First-principles data

With HSE06, we obtain for neutral v_Se in MgCd4Se5 (#82) a net moment change per monovacancy (ΔM_vac) of 0.00 μ_B.
Calculations on neutral Va_O in BiMnVO5 (#2) with r2SCAN yield a net moment change per monovacancy (ΔM_vac) of 0.00 μ_B.